Computed values

Compound, Space group, System, Functional, Remark, Result, experimental value
C28H36N2O4S2, P-1, -, r2SCAN+rVV10, -, splitting of the top two valence bands 0.74 eV, -
Cs2UOBr5, I4mm, -, r2SCAN+U, -, magnitude of ms(U) with SOC 0.74 μB, -
BaMgF4, Cmcm, -, r²SCAN, -, shear modulus 34.4 GPa; modulus of elasticity in tension 86.7 GPa; Poisson's ratio ν 0.26; crystallographic density Dx 4.63 g/cm^3; bulk modulus (K) 57.0 GPa; universal elastic anisotropy (AU) 0.90, "BaMgF4 (orthorhombic, Cmc21): shear modulus = 33.18 GPa (293 K, Hill average of single-crystal constants, ultrasonic pulse), Poisson's ratio = 0.269 (293 K, Hill average of single-crystal constants, ultrasonic pulse), density = 4.539 g/cm³ (293 K, X-ray density), bulk modulus = 60.65 GPa (293 K, adiabatic, Hill average of measured single-crystal constants, ultrasonic pulse)"
Ca2HfO4, Pbam, -, "a photodiode's simulation (drift-diffusion, with HSE06's gap and AMSET on r2SCAN's bands)", -, η × f_3dB 0.00 GHz; QE at 266 nm 0.00 %, -
Pt2AgIn4, R-3m, -, r²SCAN, -, average partial charge on platinum by Bader partitioning -1.22 e; average partial charge on silver by Bader partitioning -0.18 e; average partial charge on indium by Bader partitioning 0.66 e, -
Ba4In6O13, Iba2, electrons as charge carriers, HSE06 + spin-orbit coupling, -, S at carrier concentration 1e+18 cm⁻³ and T = 900 K -481 μV/K; S at carrier concentration 1e+19 cm⁻³ and T = 900 K -286 μV/K; S at carrier concentration 1e+20 cm⁻³ and T = 900 K -118 μV/K, -
Au4In3Sb, Cmmm, -, r²SCAN, -, cell volume per atom 22.8 Å³ per atom, -
Mg4Rh2SnGe, P-6m2, -, HSE06, -, electronic DOS in a window of about ±0.2 eV centered on the Fermi energy 0.261 states/eV per atom, -
In2PbFeCl6, R-3, -1.6% uniaxial strain along [11-20], MS-B86bl, -, calculated energy gap 0.00 eV, -
MgAs2O6, P-31m, at 300 K, r²SCAN, -, "median vg (heat carriers, highest-κ direction) 3.5 km/s; median lifetime of heat-carrying phonons along the direction of highest thermal conductivity 9.7 ps", -
TiAu2, P4/nmm, -, vdW-DF-C09, -, heat of formation -0.31 eV/atom, -
AgAl0.35In0.65Te2, I-42d, chemically disordered alloy, r2SCAN+rVV10, -, heat of formation -0.35 eV/atom, -
BaTb2S4, Pnma, "S vacancy, site 4c at 0.48 0.25 0.28", r2SCAN+rVV10 with HSE06 band edges, further charges may be stable; 4f levels left out, (2+/+) CTL above the VBM 2.45 eV; (2+/+) CTL below the CBM 0.13 eV; (+/0) CTL above the VBM 2.55 eV; donor ionization energy (+/0) 0.03 eV, -
Ruddlesden-Popper Ba2ZrO4, -, -, "r2SCAN, of the electrons alone, at long wavelengths", -, double refraction 0.032; RI 2.038, -
Y10RhAl3, P63/mmc, -, r²SCAN, -, shear modulus 23.7 GPa; modulus of elasticity in tension 62.1 GPa; Poisson's ratio ν 0.31; crystallographic density Dx 4.61 g/cm^3; bulk modulus (K) 54.1 GPa; universal elastic anisotropy (AU) 0.25, -
LaPd2Au, R-3m, -, r²SCAN, -, magnitude of the Pd quadrupole coupling constant 221 MHz; position of the highest-frequency peak in the palladium NQR spectrum 66.3 MHz, -